Compound; Symmetry; Theory; Result
Nb2WAl3; R-3m; PBEsol; "cell volume V (hexagonal axes) 288.1 Å³; number of atoms in the cell 18"
SrCo2Ge2; I4/mmm; PBEsol; "cell volume V 168.9 Å³; number of formula units Z 2"
CuGa3As2Te2; P-4m2; HSE06; "cell volume V 200.2 Å³; number of atoms in the cell 8"
BaCa3S4; P4/mmm; PBEsol; "cell volume V 201.0 Å³; number of atoms in the cell 8"